Computed values

compound  space group  functional  magnetic moment per formula unit [μB]
BaSrYNbO6  F-43m  r²SCAN  0.00
lithium indium selenide (LiInSe2)  Pmc21  r²SCAN  0.00